Simulation summary

## Ti5TaIr2 (P-4m2)
SevenNet-l3i5 (machine-learned potential) results
compression modulus: 197 GPa